Simulation summary

Formula & Space group & Case & Functional & Remark & Result & measured \\
\hline
La3 Sb4 Sc4 Y1 & I4mm, no. 107 & shear strain of +3.6% between the [001] and [100] directions & MVS & - & electronic density of states near the Fermi level (within about 0.4 eV) 0.880 states/eV per atom & - \\
Au4 Mg6 Sr1 & P-6m2, no. 187 & neutral oxygen interstitial defect (O_i), 33-atom simulation cell & WC & - & electronic density of states near the Fermi level (within about 0.4 eV) 0.390 states/eV per atom & - \\
Al4 Cu2 Ni1 Pt1 & Imma, no. 74 & - & DFT-PBEsol & - & electronic density of states near the Fermi level (within about 0.4 eV) 0.248 states/eV per atom; maximum zone-centre vibrational frequency of the computational cell 400.1 cm-1; ΔE vs. P4/mmm order -4.825 meV atom⁻¹ & - \\
V7Pt & I4/mmm & - & r2SCAN+SOC & - & electronic density of states near the Fermi level (within about 0.4 eV) 0.860 states/eV per atom & - \\
La3 Ru1 & Pnma, no. 62 & platinum-for-ruthenium substitution (Pt_Ru), substituted fraction x = 1/8 & TASK & - & electronic density of states near the Fermi level (within about 0.4 eV) 0.965 states/eV per atom & - \\
Br2 Fe1 & C2/m, no. 12 & - & rVV10 & not the ground state & electronic density of states near the Fermi level (within about 0.4 eV) 0.842 states/eV per atom; VRH shear modulus G 12.41 GPa; Hill-averaged Young's modulus 32.18 GPa; largest on-site spin moment 3.465 μ_B; Voigt-Reuss-Hill Poisson ratio ν_VRH 0.296 & Br2 Fe1 (hexagonal, P-3m1): ordered moment = 4.4 μB (for Fe, neutron diffraction) \\
γ-Nb4N3 & I4/mmm, no. 139 & - & r2SCAN+SOC & - & electronic density of states near the Fermi level (within about 0.4 eV) 0.379 states/eV per atom & - \\
Bi9 Cd4 Sr9 & Pbam, no. 55 & biaxially strained by +2% in the (010) plane & DFT-PBEsol & - & electronic density of states near the Fermi level (within about 0.4 eV) 0.289 states/eV per atom; strain energy 4.953 meV atom⁻¹; average in-plane stress (σ_xx + σ_yy)/2 (tensile > 0) 1.127 GPa & - \\
HfTe3 & P21/m & - & vdW-DF3-opt1 & - & electronic density of states near the Fermi level (within about 0.4 eV) 0.353 states/eV per atom & - \\
Al9 Cu1 Ti2 & P-3m1, no. 164 & - & r2SCAN-L & - & electronic density of states near the Fermi level (within about 0.4 eV) 0.409 states/eV per atom & - \\
Sc4NbV3Si4 & I-42m & - & DFT-PBEsol & - & electronic density of states near the Fermi level (within about 0.4 eV) 0.828 states/eV per atom; electron spin polarization in an energy window around E_F 0.16 %; largest on-site spin moment 0.135 μ_B & - \\
Ga1 Ge1 Sc1 Te1 & P2/m, no. 10 & periodic 1/1 multilayer & DFT-PBEsol & - & electronic density of states near the Fermi level (within about 0.4 eV) 0.450 states/eV per atom & - \\
Co2 Fe8 Mn1 Ni1 & Pmm2, no. 25 & with the lattice vectors of MnFe8Pt2Ni & DFT-PBEsol & doubtful & electronic density of states near the Fermi level (within about 0.4 eV) 1.276 states/eV per atom; electron spin polarization in an energy window around E_F -26.99 %; largest on-site spin moment 2.853 μ_B & - \\
Ir1 Mo1 Si1 & Pnma, no. 62 & - & r2SCAN+SOC & - & electronic density of states near the Fermi level (within about 0.4 eV) 0.681 states/eV per atom & - \\
Nb1 Ta6 W5 & Immm, no. 71 & - & DFT-PBEsol & - & electronic density of states near the Fermi level (within about 0.4 eV) 0.848 states/eV per atom; VRH shear modulus G 70.64 GPa; Hill-averaged Young's modulus 193.6 GPa; Voigt-Reuss-Hill Poisson ratio ν_VRH 0.370; polycrystalline longitudinal elastic wave velocity v_l 4.439 km/s; transverse elastic wave velocity in the polycrystal 2.014 km/s & - \\
Ba1 Cu1 Ni1 O5 Y1 & P4mm, no. 99 & neutral vacant yttrium site (Va_Y), 36-atom simulation cell & N12 & - & electronic density of states near the Fermi level (within about 0.4 eV) 0.449 states/eV per atom & - \\